Computed values

N_O in Rb₂CdSe₂O₆ (#166) was studied in HSE06, where its transition level ε(+/0) measured from the VBM equals 0.89 eV, its transition level ε(+/0) measured down from the CBM equals 4.56 eV, its transition level ε(0/-) measured from the VBM equals 2.36 eV and its transition level ε(0/-) measured down from the CBM equals 3.09 eV.

Within r²SCAN, GaNi₂ (#12) is found to have an absorptive part of the interband relative permittivity at 0.5 eV of 46, an absorptive part of the interband relative permittivity at 0.75 eV of 41, an absorptive part of the interband relative permittivity at 1 eV of 39, an absorptive part of the interband relative permittivity at 1.25 eV of 39, an absorptive part of the interband relative permittivity at 1.5 eV of 30 and an absorptive part of the interband relative permittivity at 2 eV of 17.

AlNi₅ (#65) was studied in r²SCAN, where its magnetisation μ_0M equals 0.39 T and its spin polarization at the Fermi level equals -45 %.

Within r²SCAN, Au₅MnSb (#123) is found to have an E_f of -0.07 eV per atom.